AlGeV [P4/nmm] by DFT-r2SCAN => wavelength of the reflectance dip 540 nm, dip reflectivity R_dip 44 %
antipolar orthorhombic O2Zr, positive charge carriers (holes) by r2SCAN with spin–orbit coupling => 300 K Seebeck coefficient when doped to 1e+18 carriers per cubic centimeter 710 μV K⁻¹, 300 K Seebeck coefficient when doped to 1e+19 carriers per cubic centimeter 512 μV K⁻¹, 300 K Seebeck coefficient when doped to 1e+20 carriers per cubic centimeter 315 μV K⁻¹, 300 K Seebeck coefficient when doped to 1e+21 carriers per cubic centimeter 133 μV K⁻¹
C18H10Cl2N2O4 [P21/c] by r2SCAN+rVV10 => E_above_hull 317 meV per atom, crystal binding energy relative to isolated atoms 5.34 eV atom⁻¹, mass per unit volume 1.78 g/cm³
Ga2IrRhSr [I-4m2] by DFT-r2SCAN => average volume per atom 19.2 Å³/atom
BiRuS [Pc], (11-1) surface by DFT-r2SCAN (remark: may be polar) => E_surf 0.91 J m-2
As2BaCa [P-62m] by r2SCAN+rVV10 shifted to the HSE06 gap => calculated energy difference ΔE (absorption onset minus band gap) 1.03 eV, direct absorption edge (α = 10 μm⁻¹) 2.24 eV, direct contribution to the absorption coefficient at 589 nm 6.7 per μm, theoretical maximum power conversion efficiency of a 0.5 μm thick solar cell from direct absorption 7.4 %
Ca4PdZn [P4/mmm] by DFT-r2SCAN => mean Bader effective charge Q_B of Ca 1.16 e, mean Bader effective charge Q_B of Pd -2.09 e, mean Bader effective charge Q_B of Zn -2.54 e
Hf2SSe5Zr [P3m1], [11-20] axis strained uniaxially by -1.5% by r2SCAN+rVV10 => unit-cell edge length a 3.740 angstrom, c lattice constant 18.48 angstrom, mass per unit volume 6.549 g/cm³, average nearest-neighbour interatomic distance 2.639 angstrom, minimum first-shell coordination distance d_min of Se 2.658 angstrom, largest Se–ligand distance in the first coordination shell 2.704 angstrom
MnPd5Sb [P4/mmm], 121Sb Mössbauer spectrum by DFT-r2SCAN => δ(Sb) relative to InSb 1.62 mm/s, antimony nuclear quadrupole coupling e²Qq 1.86 mm/s, V_zz at the Sb nucleus -4.24 ×10²¹ V/m², electric field gradient asymmetry η at the antimony nucleus 0.00
CaCo2La2 [Cmmm] by DFT-r2SCAN => volume dependence of the magnetic moment, ∂ln m/∂ln V -0.11, inverse volume compressibility 22.6 GPa
O6PbSnTi2 [I4mm] by PET-OMAD-S (machine-learned potential) => average volume per atom 12.9 Å³/atom
Br8K3Tl3V [R-3m] by DFT-HSE06 => largest sphere-integrated V moment magnitude 2.63 μ_B
H4K2Mg [I4/mmm], K vacancy, host decomposition products as atomic reservoirs by r2SCAN with HSE06 band edges => energy of defect formation with the Fermi level at the gap centre 1.94 eV
HfOS [P213], temperature: 600 K by DFT-r2SCAN => median heat-carrier MFP 24 nm, v_median of heat-carrying phonons 2.4 km s⁻¹, τ_median of heat-conducting phonons 8.4 ps
HfO8Zr3 [P1], temperature: 300 K by DFT-r2SCAN => frequency ω at which the normalized cumulative κ_L reaches 50% 70 1/cm, frequency ω at which the normalized cumulative κ_L reaches 90% 271 1/cm
HoLaPdTe3 [P21/m] by r2SCAN+rVV10 => occupation n_5d per La atom 2.0, occupation n_4f per La atom 0.2, La 4f-band center vs. E_F (occupied states) -2.01 eV, occupation n_5d per Ho atom 2.0, occupation n_4d per Pd atom 9.4, Pd 4d-band center vs. E_F (occupied states) -2.46 eV